DFT results

formula & symmetry & method & remark & net magnetic moment [μB/formula unit] \\
\hline
Fe$_4$Pt$_3$Ni$_2$ & C2/m & BEEF-vdW & another spin order may be lower & 13.52 \\
NiTeMoO6 & P21212 & r²SCAN & not the ground state & 2.00 \\